Within DFT-r2SCAN, gold germanide (Au₃Ge) [Pmm2] is found to have a distance to the convex hull of 149 meV atom⁻¹, a cohesive energy Ec of 3.39 eV/atom, a N(EF) of 0.35 per eV per atom, a Sommerfeld parameter γ from the bare DOS at EF of 3.32 mJ/(mol K²), a crystal density of 15.52 g/cc and a SOC-corrected formation energy of 0.152 eV/atom.
Ni3CoSe8 [C2/m] was studied in r2SCAN+rVV10, where its distance to the convex hull equals 1 meV atom⁻¹, its cohesive energy Ec equals 3.79 eV/atom, its N(EF) equals 0.28 per eV per atom, its Sommerfeld parameter γ from the bare DOS at EF equals 7.8 mJ/(mol K²) and its crystal density equals 6.64 g/cc.
Within r2SCAN+U, nickel rhodium iridium oxide (NiRhIrO₆) [P3̄1c] is found to have a distance to the convex hull of 114 meV atom⁻¹, a N(EF) of 0.41 per eV per atom, a Sommerfeld parameter γ from the bare DOS at EF of 8.73 mJ/(mol K²), a crystal density of 7.88 g/cc and a SOC-corrected formation energy of -0.918 eV/atom.
the Ni-Cu-Zn compound Ni₅CuZn₃ [P6̄2m] was studied in DFT-r2SCAN, where its distance to the convex hull equals 91 meV atom⁻¹, its cohesive energy Ec equals 3.59 eV/atom, its N(EF) equals 0.65 per eV per atom, its Sommerfeld parameter γ from the bare DOS at EF equals 13.68 mJ/(mol K²) and its crystal density equals 8.94 g/cc.
the Ti-Nb-Co compound Ti₃NbCo₂ [P4/mmm] was studied in DFT-r2SCAN, where its distance to the convex hull equals 29 meV atom⁻¹, its cohesive energy Ec equals 5.23 eV/atom, its N(EF) equals 0.68 per eV per atom, its Sommerfeld parameter γ from the bare DOS at EF equals 9.60 mJ/(mol K²) and its crystal density equals 6.64 g/cc.
Within r2SCAN+rVV10, barium calcium platinum antimonide (Ba₂CaPt₄Sb₃) [P4̄m2] is found to have a distance to the convex hull of 69 meV atom⁻¹, a cohesive energy Ec of 4.90 eV/atom, a N(EF) of 0.44 per eV per atom, a Sommerfeld parameter γ from the bare DOS at EF of 10.4 mJ/(mol K²), a crystal density of 9.95 g/cc and a SOC-corrected formation energy of -0.911 eV/atom.
the Mg-Ir-In compound Mg₃IrIn₃ [P6₃/mmc] was studied in DFT-r2SCAN, where its distance to the convex hull equals 20 meV atom⁻¹, its cohesive energy Ec equals 3.02 eV/atom, its N(EF) equals 0.41 per eV per atom, its Sommerfeld parameter γ from the bare DOS at EF equals 6.72 mJ/(mol K²), its crystal density equals 6.99 g/cc and its SOC-corrected formation energy equals -0.241 eV/atom.
Within DFT-r2SCAN, the Ta-W-Mn compound Ta₃WMn₈ [P1] is found to have a distance to the convex hull of 46 meV atom⁻¹, a cohesive energy Ec of 4.83 eV/atom, a N(EF) of 0.86 per eV per atom, a Sommerfeld parameter γ from the bare DOS at EF of 24.5 mJ/(mol K²), a crystal density of 11.62 g/cc and a SOC-corrected formation energy of -0.027 eV/atom.
Zr₄InC₂As [P6̄m2] was studied in DFT-r2SCAN, where its distance to the convex hull equals 48 meV atom⁻¹, its cohesive energy Ec equals 6.38 eV/atom, its N(EF) equals 0.41 per eV per atom, its Sommerfeld parameter γ from the bare DOS at EF equals 7.68 mJ/(mol K²) and its crystal density equals 6.87 g/cc.
Within DFT-r2SCAN, the Ta-Nb-Sn compound Ta₄Nb₃Sn [P4/mmm] is found to have a distance to the convex hull of 106 meV atom⁻¹, a cohesive energy Ec of 6.82 eV/atom, a N(EF) of 0.97 per eV per atom, a Sommerfeld parameter γ from the bare DOS at EF of 18.40 mJ/(mol K²), a crystal density of 12.61 g/cc and a SOC-corrected formation energy of -0.026 eV/atom.
Ce₄AsP₃ [Pmmm] was studied in r2SCAN+rVV10, where its distance to the convex hull equals 4 meV atom⁻¹, its cohesive energy Ec equals 5.61 eV/atom, its N(EF) equals 1.15 per eV per atom, its Sommerfeld parameter γ from the bare DOS at EF equals 21.68 mJ/(mol K²) and its crystal density equals 5.78 g/cc.
Within DFT-r2SCAN, the W-Co-Ir compound W₂CoIr₅ [Amm2] is found to have a distance to the convex hull of 18 meV atom⁻¹, a cohesive energy Ec of 7.34 eV/atom, a N(EF) of 0.60 per eV per atom, a Sommerfeld parameter γ from the bare DOS at EF of 11.36 mJ/(mol K²), a crystal density of 20.43 g/cc and a SOC-corrected formation energy of -0.299 eV/atom.